We ran r²SCAN+rVV10 with HSE06 band edges on cubic sodium bromide (100)/tetragonal barium trisulfide (100) and found that its hole barrier from NaBr into BaS3 is -1.45 eV and its electron barrier from BaS3 into NaBr is 1.44 eV.
When β-PbF2(110)/cubic indium phosphide (110) is calculated with r²SCAN+rVV10 with HSE06 band edges, the hole barrier from PbF2 into InP is -2.47 eV and the electron barrier from InP into PbF2 is 1.58 eV.
We ran r²SCAN+rVV10 with HSE06 band edges on orthorhombic strontium hafnate (101)/cubic strontium oxide (100) and found that its hole barrier from SrHfO3 into SrO is 0.26 eV and its electron barrier from SrO into SrHfO3 is 1.23 eV.
We ran r²SCAN+rVV10 with HSE06 band edges on Fm-3m HfO2(111) on R-3m Bi2Se3(0001) and found that its hole barrier from HfO2 into Bi2Se3 is -1.85 eV.
We ran r²SCAN+rVV10 with HSE06 band edges on tetragonal SmSF(001)/perovskite yttrium scandate (001) (remark: 4f levels left out) and found that its hole barrier from SmSF into YScO3 is 0.815 eV and its electron barrier from YScO3 into SmSF is -3.45 eV.
We ran r²SCAN+rVV10 with HSE06 band edges on cubic calcium oxide (100)/cubic germanium(111) and found that its hole barrier from CaO into Ge is -3.51 eV and its electron barrier from Ge into CaO is 1.13 eV.
We ran r²SCAN+rVV10 with HSE06 band edges on orthorhombic barium titanate (010)/hexagonal indium(III) selenide (10-10) and found that its hole barrier from BaTiO3 into In2Se3 is -1.90 eV and its electron barrier from In2Se3 into BaTiO3 is -0.25 eV.
We ran r²SCAN+rVV10 with HSE06 band edges on zircon-type hafnium silicate (110)/c-BN(110) and found that its hole barrier from HfSiO4 into BN is -2.88 eV and its electron barrier from BN into HfSiO4 is -1.38 eV.